First-principles data

We ran r2SCAN on K2NaAlF6 in Fm-3m and found that its net magnetic moment is 0.00 μB/formula unit.
We ran r2SCAN on Ni(OH)<sub>2</sub> in No. 164 and found that its net magnetic moment is 0.00 μB/formula unit.